{"compound": "trigonal Co₃Ni₂", "space_group": "P3̄m1", "method": "PBEsol", "conventional cell volume (Z = 2) [Å³]": 103.7}
{"compound": "orthorhombic V₃Al", "space_group": "Cmcm", "method": "SOGGA", "conventional cell volume [Å³]": 214.5, "number of atoms in the cell": 16}
{"compound": "cubic MoCoIrGe", "space_group": "F4̄3m", "method": "OFR2", "conventional cell volume (Z = 4) [Å³]": 211.4, "volume per atom [Å³]": 13.21}
{"compound": "cubic Mg₅Pt₁₀Si₁₆", "space_group": "F4̄3m", "method": "r²SCAN", "conventional cell volume [Å³]": 2004, "number of atoms in the cell": 124, "volume per atom [Å³]": 16.16}